Calculated properties

NbNiCuZn intermetallic (P4mm, No. 99) by DFT-r2SCAN -> stiffness matrix element C11 234 GPa, stiffness matrix element C12 118 GPa, stiffness matrix element C13 153 GPa, stiffness matrix element C33 193 GPa, stiffness matrix element C44 115 GPa, stiffness matrix element C66 53.4 GPa
GeI2 on MoO3 by r²SCAN+rVV10 with HSE06 band edges (remark: unreliable, as it has next to no gap; this method failed a lab check: barrier for holes) -> valence band offset ΔEv (positive if lower in GeI2) -2.34 eV
silver tantalum oxide Ag2Ta4O11 (R-3c, No. 167), interstitial Ta (Ta_i) by DFT-HSE06 (remark: further charges may be stable) -> (+5/+4) transition level above the valence band 2.75 eV, (+5/+4) transition level below the conduction band 1.38 eV, (+4/+3) transition level above the valence band 2.97 eV, (+4/+3) transition level below the conduction band 1.16 eV, (+3/+2) triple donor level above the valence band 3.57 eV, (+3/+2) triple donor level below the conduction band 0.56 eV
lead tin telluride PbSnTe2 (R3m, No. 160), (10-14) slab, Pb-terminated, with Te beneath, from the bulk band edges by DFT-HSE06 -> surface ionization potential 4.5 eV
CsK2P (Fm-3m) by PBEsol+D3(BJ)-ATM -> volume per atom 30 Å3/atom
GaS (R-3m), Br on S's site, in the growth that favours it most by r²SCAN+rVV10 with HSE06 band edges (remark: further charges may be stable) -> defect formation energy at the valence band maximum (q = +1) -0.13 eV, defect formation energy at the valence band maximum (q = 0) 1.67 eV, defect formation energy at the valence band maximum (q = -1) 3.34 eV, defect formation energy at the valence band maximum (q = -2) 5.84 eV, defect formation energy at the valence band maximum (q = -3) 8.43 eV
VCrRh2 intermetallic (P4/mmm, No. 123) by DFT-r2SCAN -> bare intraband plasma frequency ħω_p 4.28 eV, minimum unscreened plasma energy over polarizations 4.20 eV, lowest plasmon frequency 11.19 eV, plasmonic quality factor −ε1/ε2 at 633 nm 0.22, solar energy absorption of an opaque layer 31 %, T_lum (film thickness 10 nm) 10 %
rhombohedral BaTiO3 (R3m), interstitial Ru by r²SCAN with HSE06 band edges (remark: further charges may be stable) -> (+4/+3) transition level above the valence band 1.39 eV, (+4/+3) transition level below the conduction band 2.57 eV, (+3/+2) triple donor level above the valence band 1.91 eV, (+3/+2) triple donor level below the conduction band 2.05 eV, (+2/+1) double donor level above the valence band 2.12 eV, (+2/+1) double donor level below the conduction band 1.84 eV
VCaAsO6 (P-31c, No. 163) by DFT-r2SCAN -> electric field gradient (EFG) Vzz at oxygen nuclei 6.90 ×10²¹ V/m², (Vxx − Vyy)/Vzz at the O site 0.45, O NQCC (absolute value) 4.27 MHz, highest O NQR frequency 1.23 MHz
alluaudite-type NaMn3H2P3O12 by r²SCAN+U -> volume per atom 11 Å3/atom
alpha-rhodium(III) oxide by MS2 -> volume per atom 11 Å3/atom
SrZn3 intermetallic (Cmcm, No. 63) by DFT-r2SCAN -> imaginary part of the dielectric constant due to interband transitions at 0.5 eV 61, imaginary part of the dielectric constant due to interband transitions at 0.75 eV 41, imaginary part of the dielectric constant due to interband transitions at 1 eV 28, imaginary part of the dielectric constant due to interband transitions at 1.25 eV 21, imaginary part of the dielectric constant due to interband transitions at 1.5 eV 18, imaginary part of the dielectric constant due to interband transitions at 2 eV 13
SiBiTe3 (R-3), sheet, 2 layers by DFT (LDA) -> conduction-band effective mass 0.11 m_e
Sc2AgGa3 intermetallic (P3m1, No. 156) by DFT-r2SCAN -> scandium 3d occupation number per atom 1.9, DOS-weighted average of E − EF over occupied Sc 3d states -1.93 eV, silver 4d occupation number per atom 9.6, DOS-weighted average of E − EF over occupied Ag 4d states -5.57 eV, gallium 4s occupation number per atom 1.1, DOS-weighted average of E − EF over occupied Ga 4s states -6.99 eV
ε-ferric oxyhydroxide by r²SCAN+U -> density 4.43 g cm⁻³, signed distance to the hull of all other phases (positive above) 6 meV atom⁻¹ [measured: FeO(OH) (goethite, Pnma): density = 4.28 g/cm³ (natural mineral, given as specific gravity)]
Ca3SeC3 (P-6m2, No. 187) by DFT-HSE06 (remark: without LO-TO splitting) -> top zone-centre optical mode 1764 cm-1
lithium thallium copper sulfide LiTl2CuS2 (Ibam, No. 72) by DFT-HSE06 -> calculated band gap 1.0 eV
Ta21.4Si6.2Ti2.1O70.2 glass by r²SCAN+rVV10 (remark: a learned potential made the glass) -> high-frequency dielectric constant ε∞ 3.76, static dielectric constant 13.7
Ni4Sr2GeSi (P-3m1, No. 164) by DFT-r2SCAN -> imaginary part of the dielectric constant due to interband transitions at 3 eV 6.5, imaginary part of the dielectric constant due to interband transitions at 5 eV 4.6
cesium hexafluorobromate (CsBrF6) (R-3m, No. 166) by DFT-PBEsol -> lowest optical-branch frequency at the BZ center (negative for an imaginary mode) 26.03 cm-1, ⟨ε∞⟩ 2.282, zero-frequency electronic refractive index (directional average) 1.510, extraordinary minus ordinary refractive index 0.006
zinc-blende boron arsenide (F-43m, No. 216), vacancy-mediated Se diffusion on the As sublattice, net charge 0 by DFT-HSE06 (remark: In r2SCAN the search met a form with two or more host atoms on other elements' sites, 4.9 eV under the path's top; The r2SCAN search in 64 sites also met a path whose top is at only about 6.1 eV; The program warned of unstable_filling at the lowest form or on the highest hop, so an electronic state may not be the lowest; At the highest saddle the closed shell isn't the lowest electronic state) -> 3D migration barrier 6.72 eV
BaAu2S4O16 (C2/m, No. 12), temp. 600 K by DFT-r2SCAN -> lattice thermal conductivity κL of an individual 100 nm crystallite along the a axis 0.43 W m-1 K-1, lattice thermal conductivity κL of an individual 100 nm crystallite along the c axis 0.63 W m-1 K-1
P63/mmc Zr3Al3C5(0001) on R-3m Bi2Te2Se(0001) by r²SCAN+rVV10 -> shortest film–substrate distance 2.70 Å
LiSc2RuO6 (P21/c) by DFT-r2SCAN -> formation energy relative to the convex hull 37 meV atom⁻¹, cohesive energy (E_coh) 5.93 eV/atom, density 4.72 g cm⁻³